Within r2SCAN meta-GGA, Sc4PdGa12 (Im-3m) is found to have a ΔE_hull of 3 meV per atom, a cohesion energy of 3.75 eV per atom, a D(EF) of 0.21 per eV per atom, a band value of the electronic specific heat coefficient of 8.3 mJ/(mol K²) and a ρ_calc of 6.45 g/cc. Ti10Al3Sb3 (P-62m) was studied in r2SCAN meta-GGA, where its ΔE_hull equals 51 meV per atom, its cohesion energy equals 4.55 eV per atom, its D(EF) equals 0.62 per eV per atom, its band value of the electronic specific heat coefficient equals 23.4 mJ/(mol K²), its ρ_calc equals 5.41 g/cc and its formation energy with SOC equals -0.466 eV per atom. Within r2SCAN meta-GGA, hexagonal ZrP (P63/mmc) is found to have a ΔE_hull of 0.0 meV per atom, a cohesion energy of 6.10 eV per atom, a D(EF) of 0.31 per eV per atom, a band value of the electronic specific heat coefficient of 1.44 mJ/(mol K²) and a ρ_calc of 5.42 g/cc. In experiments on it, the density is 5.57 g/cm³ (β, X-ray). Within r2SCAN meta-GGA, LaCuSn2 (Cmcm) is found to have a ΔE_hull of 2 meV per atom, a cohesion energy of 4.19 eV per atom, a D(EF) of 0.25 per eV per atom, a band value of the electronic specific heat coefficient of 2.40 mJ/(mol K²), a ρ_calc of 7.47 g/cc and a formation energy with SOC of -0.600 eV per atom. Ca2GaSi2 (C2/m) was studied in r2SCAN meta-GGA, where its ΔE_hull equals 56 meV per atom, its cohesion energy equals 3.78 eV per atom, its D(EF) equals 0.39 per eV per atom, its band value of the electronic specific heat coefficient equals 4.55 mJ/(mol K²) and its ρ_calc equals 3.06 g/cc. Ca2Sn2As3 (C2/m) was studied in r2SCAN+rVV10, where its ΔE_hull equals 87 meV per atom, its cohesion energy equals 3.68 eV per atom, its D(EF) equals 0.20 per eV per atom, its band value of the electronic specific heat coefficient equals 3.22 mJ/(mol K²), its ρ_calc equals 4.74 g/cc and its formation energy with SOC equals -0.740 eV per atom. Within r2SCAN meta-GGA, TiW6Cr (P4/mmm) is found to have a ΔE_hull of 74 meV per atom, a cohesion energy of 6.98 eV per atom, a D(EF) of 0.38 per eV per atom, a band value of the electronic specific heat coefficient of 7.12 mJ/(mol K²), a ρ_calc of 16.3 g/cc and a formation energy with SOC of 0.023 eV per atom. Zr3Cu2Al (P4/mmm) was studied in r2SCAN meta-GGA, where its ΔE_hull equals 69 meV per atom, its cohesion energy equals 4.98 eV per atom, its D(EF) equals 0.62 per eV per atom, its band value of the electronic specific heat coefficient equals 8.76 mJ/(mol K²) and its ρ_calc equals 6.61 g/cc. Within r2SCAN meta-GGA, La2Pt4ZnGe3 (P-4m2) is found to have a ΔE_hull of 0.0 meV per atom, a cohesion energy of 5.39 eV per atom, a D(EF) of 0.49 per eV per atom, a band value of the electronic specific heat coefficient of 11.5 mJ/(mol K²), a ρ_calc of 11.49 g/cc and a formation energy with SOC of -0.997 eV per atom. Within r2SCAN meta-GGA, GdCo9Si4 (I4/mcm) is found to have a ΔE_hull of 5 meV per atom, a cohesion energy of 5.05 eV per atom, a D(EF) of 0.36 per eV per atom, a band value of the electronic specific heat coefficient of 11.8 mJ/(mol K²) and a ρ_calc of 7.85 g/cc. HfCo2Zn (Fm-3m) was studied in r2SCAN meta-GGA, where its ΔE_hull equals 0.0 meV per atom, its cohesion energy equals 4.57 eV per atom, its D(EF) equals 0.43 per eV per atom, its band value of the electronic specific heat coefficient equals 4.00 mJ/(mol K²), its ρ_calc equals 11.07 g/cc and its formation energy with SOC equals -0.256 eV per atom. ZrAu8 (I4/mmm) was studied in r2SCAN meta-GGA, where its ΔE_hull equals 75 meV per atom, its cohesion energy equals 3.86 eV per atom, its D(EF) equals 0.47 per eV per atom, its band value of the electronic specific heat coefficient equals 9.99 mJ/(mol K²), its ρ_calc equals 17.07 g/cc and its formation energy with SOC equals -0.193 eV per atom. Y3GeSe2 (Immm) was studied in r2SCAN meta-GGA, where its ΔE_hull equals 0.0 meV per atom, its cohesion energy equals 5.37 eV per atom, its D(EF) equals 0.27 per eV per atom, its band value of the electronic specific heat coefficient equals 3.84 mJ/(mol K²) and its ρ_calc equals 5.59 g/cc. Within r2SCAN meta-GGA, NdOsSi3 (I4mm) (remark: 4f levels left out) is found to have a ΔE_hull of 17 meV per atom, a D(EF) of 0.34 per eV per atom, a band value of the electronic specific heat coefficient of 4.05 mJ/(mol K²), a ρ_calc of 7.78 g/cc and a formation energy with SOC of -0.644 eV per atom. ordered Ba0.375Sr0.125Ca0.5 (I4/mmm) was studied in r2SCAN meta-GGA, where its ΔE_hull equals 51 meV per atom, its cohesion energy equals 1.99 eV per atom, its D(EF) equals 1.36 per eV per atom, its band value of the electronic specific heat coefficient equals 3.21 mJ/(mol K²) and its ρ_calc equals 2.58 g/cc. Within r2SCAN meta-GGA, Au5Zn5Ga2 (P-1) is found to have a ΔE_hull of 71 meV per atom, a cohesion energy of 2.66 eV per atom, a D(EF) of 0.28 per eV per atom, a band value of the electronic specific heat coefficient of 7.8 mJ/(mol K²), a ρ_calc of 11.86 g/cc and a formation energy with SOC of -0.162 eV per atom. YMgSi2 (I41/amd) was studied in r2SCAN meta-GGA, where its ΔE_hull equals 40 meV per atom, its cohesion energy equals 4.31 eV per atom, its D(EF) equals 0.26 per eV per atom, its band value of the electronic specific heat coefficient equals 2.48 mJ/(mol K²) and its ρ_calc equals 3.56 g/cc. Within r2SCAN meta-GGA, Y3Ir2In4 (P-6) is found to have a ΔE_hull of 0.0 meV per atom, a cohesion energy of 4.79 eV per atom, a D(EF) of 0.57 per eV per atom, a band value of the electronic specific heat coefficient of 12.15 mJ/(mol K²), a ρ_calc of 9.08 g/cc and a formation energy with SOC of -0.763 eV per atom. TaRhTe4 (Pmn21) was studied in r2SCAN+rVV10, where its ΔE_hull equals 0.0 meV per atom, its cohesion energy equals 4.50 eV per atom, its D(EF) equals 0.13 per eV per atom, its band value of the electronic specific heat coefficient equals 1.86 mJ/(mol K²), its ρ_calc equals 8.27 g/cc and its formation energy with SOC equals -0.469 eV per atom. NiIrCl6 (P-31c) was studied in r2SCAN+U+rVV10, where its ΔE_hull equals 0.0 meV per atom, its D(EF) equals 0.64 per eV per atom, its band value of the electronic specific heat coefficient equals 12.00 mJ/(mol K²), its ρ_calc equals 4.45 g/cc and its formation energy with SOC equals -0.783 eV per atom. Zr2Ir5Al (Pbam) was studied in r2SCAN meta-GGA, where its ΔE_hull equals 0.0 meV per atom, its cohesion energy equals 7.26 eV per atom, its D(EF) equals 0.50 per eV per atom, its band value of the electronic specific heat coefficient equals 9.36 mJ/(mol K²), its ρ_calc equals 15.61 g/cc and its formation energy with SOC equals -0.912 eV per atom. Within r2SCAN+rVV10, K3NpSn2Se6 (C2/m) is found to have a ΔE_hull of 26 meV per atom, a cohesion energy of 3.75 eV per atom, a D(EF) of 0.32 per eV per atom, a band value of the electronic specific heat coefficient of 8.9 mJ/(mol K²), a ρ_calc of 5.03 g/cc and a formation energy with SOC of -1.175 eV per atom. Within r2SCAN meta-GGA, NbVCo (Imma) is found to have a ΔE_hull of 20 meV per atom, a cohesion energy of 5.39 eV per atom, a D(EF) of 0.96 per eV per atom, a band value of the electronic specific heat coefficient of 6.78 mJ/(mol K²) and a ρ_calc of 8.15 g/cc. Within r2SCAN meta-GGA, zirconium monosilicide (ZrSi) (Pnma) is found to have a ΔE_hull of 0.0 meV per atom, a cohesion energy of 6.16 eV per atom, a D(EF) of 0.28 per eV per atom, a band value of the electronic specific heat coefficient of 1.30 mJ/(mol K²) and a ρ_calc of 5.62 g/cc. Experimentally, ZrSi (phase not stated) has a density of 5.56 g/cm³ (X-ray).